Formula & Space group & Theory & Result \\
\hline
SnHg2TeSSe & P21 & PBEsol & unit cell volume (Z = 2) 361.6 Å³; volume per atom 30.13 Å³ \\
Li2SnGeSeS3 & Cm & PBEsol & unit cell volume (16 atoms) 338.9 Å³; volume per atom 21.18 Å³ \\
α-V2O5 & Pmmn & PBEsol & unit cell volume (14 atoms) 175.2 Å³ \\
ZnMoN2 & P63mc & r2SCAN & unit cell volume (8 atoms) 83.76 Å³; volume per atom 10.47 Å³ \\
Li2BiInS4 & C2/c & r2SCAN & unit cell volume 650.6 Å³; number of formula units Z 4 \\
PbZn2PAs & P4mm & SCAN & unit cell volume 115.9 Å³; number of atoms in the cell 5 \\
In2SbP & P-4m2 & revPBE+D3(BJ) & unit cell volume 120.1 Å³; number of formula units Z 1; volume per atom 30.03 Å³ \\
W4Mo3 & R3m & PBEsol & unit cell volume (hexagonal axes, Z = 3) 326.3 Å³ \\